{"formula": "wurtzite indium monoarsenide", "sg": "P6₃mc", "xc": "PET-OMat-S+D3(BJ) (machine-learned potential)", "unit-cell volume (4 atoms) [Å³]": 114.4}
{"formula": "AgCuAl3", "sg": "P3m1", "xc": "PBEsol", "conventional cell volume [Å³]": 80.02, "number of formula units Z": 1, "volume per atom [Å³]": 16.00}
{"formula": "tetragonal CuAlSn", "sg": "I4mm", "xc": "PBEsol", "unit-cell volume (Z = 2) [Å³]": 105.8, "volume per atom [Å³]": 17.64}
{"formula": "trigonal SrBi₂O₆", "sg": "P3̄1m", "xc": "r²SCAN", "unit cell volume (9 atoms) [Å³]": 144.5}
{"formula": "rhombohedral In₂NP", "sg": "R3m", "xc": "PET-OMAD-S (machine-learned potential)", "unit cell volume (hexagonal axes) [Å³]": 483.0, "number of atoms in the cell": 24, "volume per atom [Å³]": 20.12}
{"formula": "trigonal Li₂TiCl₆", "sg": "P3̄1m", "xc": "r²SCAN+rVV10", "volume of the unit cell (9 atoms) [Å³]": 189.2, "volume per atom [Å³]": 21.02}
{"formula": "rhombohedral Sn₅C₄O", "sg": "R3̄m", "xc": "r²SCAN", "unit cell volume (hexagonal axes) [Å³]": 419.3, "number of atoms in the cell": 30, "volume per atom [Å³]": 13.98}
{"formula": "monoclinic Cd₂Zn₄S₂TeSe₃", "sg": "C2", "xc": "r²SCAN", "unit cell volume [Å³]": 587.6, "number of atoms in the cell": 24, "volume per atom [Å³]": 24.48}
{"formula": "tetragonal CsAgI₂", "sg": "P4/nmm", "xc": "r²SCAN", "unit cell volume [Å³]": 346.5, "number of atoms in the cell": 8, "volume per atom [Å³]": 43.31}
{"formula": "delafossite-type copper tantalum nitride", "xc": "r²SCAN", "unit-cell volume (hexagonal axes) [Å³]": 148.4, "number of formula units Z": 3, "volume per atom [Å³]": 12.37}
{"formula": "orthorhombic AuAs", "sg": "Imma", "xc": "OFR2", "volume of the unit cell [Å³]": 160.0, "number of atoms in the cell": 8, "volume per atom [Å³]": 20.01}
{"formula": "tetragonal Cd₁₂Ge₁₇B₈O₅₈", "sg": "P4̄", "xc": "optB88-vdW", "unit-cell volume (95 atoms) [Å³]": 1078}
{"formula": "Ca3CdCu2O6", "sg": "P2/m", "xc": "r²SCAN", "unit-cell volume (Z = 1) [Å³]": 149.8}
{"formula": "Os", "sg": "P63/mmc", "xc": "LDA", "unit-cell volume [Å³]": 27.40, "number of atoms in the cell": 2}
{"formula": "tetragonal EuOs₄B₄", "sg": "P4₂/nmc", "xc": "r²SCAN", "volume of the unit cell (Z = 2) [Å³]": 216.5, "volume per atom [Å³]": 12.03}
{"formula": "Sn6SiGe3", "sg": "Imm2", "xc": "GFN1-xTB (tight binding)", "cell volume [Å³]": 583.5, "number of formula units Z": 2}
{"formula": "tetragonal PrNi₂Sn₂", "sg": "I4/mmm", "xc": "r²SCAN", "unit-cell volume [Å³]": 204.1, "number of formula units Z": 2}
{"formula": "AcMgGa2", "sg": "Pnma", "xc": "r²SCAN", "conventional cell volume (Z = 4) [Å³]": 403.7, "volume per atom [Å³]": 25.23}
{"formula": "Sc3Li4", "sg": "I4/mmm", "xc": "r²SCAN", "cell volume V [Å³]": 300.7, "number of formula units Z": 2, "volume per atom [Å³]": 21.48}
{"formula": "tetragonal LaAu₂ZnIn", "sg": "P4/nmm", "xc": "PBEsol", "conventional cell volume [Å³]": 220.5, "number of formula units Z": 2, "volume per atom [Å³]": 22.05}
{"formula": "TaNb2", "sg": "Cmmm", "xc": "PET-MAD-S 1.6 (machine-learned potential)", "volume of the unit cell (Z = 4) [Å³]": 218.8, "volume per atom [Å³]": 18.23}
{"formula": "ilmenite-type ZnGeO3", "sg": "R-3", "xc": "PBE", "unit cell volume (hexagonal axes, 30 atoms) [Å³]": 310.4}
{"formula": "orthorhombic In₃Te", "sg": "Pnma", "xc": "PBEsol", "volume of the unit cell (16 atoms) [Å³]": 444.3, "volume per atom [Å³]": 27.77}
{"formula": "cubic TiCuZn₂", "sg": "F4̄3m", "xc": "r²SCAN", "conventional cell volume [Å³]": 218.2, "number of formula units Z": 4}